Calculated properties

Within PBE, trigonal magnesium silicon nitride in P3m1 is found to have a cell volume (4 atoms) of 44.34 Å³.

Ti2AlAg in P4/mmm was studied in N12, where its cell volume (4 atoms) equals 64.81 Å³.

Li2LuCl5 in I4/m was studied in LDA, where its cell volume equals 340.3 Å³ and its number of formula units Z equals 2.

Within AM05, La2PdNiSn2 in P-6m2 is found to have a cell volume of 140.1 Å³, a number of atoms in the cell of 6 and a volume per atom of 23.35 Å³.